Computed values

Li2Hg2Te3 (lithium mercury telluride) [#44], temperature: 300, carriers: electrons, doping: 19 by r2SCAN's bands with HSE06's correction to the gap (with spin-orbit coupling) -> calculated band gap with SOC 0.99 eV
SnSe2 [P42/nmc], temperature: 300, bands: hse06, carriers: electrons, doping: 19 by derived from HSE06+D3 and from r2SCAN's bands fitted to HSE06's (with spin-orbit coupling) -> calculated band gap with SOC 1.04 eV; vs experiment: SnSe2 (P-3m1): band gap 1.03 eV
LaAcAl2O6 (lanthanum actinium aluminum oxide) [#123] by DFT-HSE06 -> calculated band gap with SOC 5.04 eV
PtI2 (platinum iodide) [#12], temperature: 300, carriers: electrons, doping: 19 by r2SCAN's bands with HSE06's correction to the gap (with spin-orbit coupling) -> calculated band gap with SOC 1.44 eV
Ba2Mg2SnN4 (barium magnesium tin nitride) [#72], temperature: 300, bands: hse06, carriers: electrons, doping: 19 by derived from HSE06 and from r2SCAN's bands fitted to HSE06's (with spin-orbit coupling) -> calculated band gap with SOC 2.69 eV
Cs2SBr4 [#123], gap: HSE06, wavelength: 589, thickness: 500 by HSE06 (with r2SCAN's spin-orbit coupling added) -> calculated band gap with SOC 2.79 eV, calculated band gap indirectness with SOC (E_dir − E_g) 0.02 eV
YHTe [#187], temperature: 300, bands: hse06, carriers: holes, doping: 19 by derived from HSE06 and from r2SCAN's bands fitted to HSE06's (with spin-orbit coupling) -> calculated band gap with SOC 2.11 eV
intermetallic Na2AuBi [#63], temperature: 600, carriers: electrons, doping: 19 by DFT-r2SCAN -> calculated band gap with SOC 0.29 eV
Ga4As3SCl [#31], temperature: 300, bands: hse06, carriers: electrons, doping: 19 by derived from HSE06 and from r2SCAN's bands fitted to HSE06's (with spin-orbit coupling) -> calculated band gap with SOC 1.48 eV
ZnSiN2 [I-42d], temperature: 300, carriers: electrons, doping: 19 by derived from HSE06 and from r2SCAN's bands with HSE06's correction to the gap (with spin-orbit coupling) -> calculated band gap with SOC 4.59 eV